Calculations on PbHg10TcSe4S8 [P1] with r2SCAN+rVV10 yield a unit cell volume (24 atoms) of 639.1 Å³. With r2SCAN, we obtain for ThCu₂Ge₂ [I4/mmm] a unit cell volume (10 atoms) of 175.4 Å³. With r2SCAN, we obtain for Zr₈Co₂Pd [C2/m] a unit cell volume (22 atoms) of 441.3 Å³. With PET-OMAD-S (machine-learned potential), we obtain for ZnTe [P6₄22] a unit cell volume (Z = 3) of 151.1 Å³.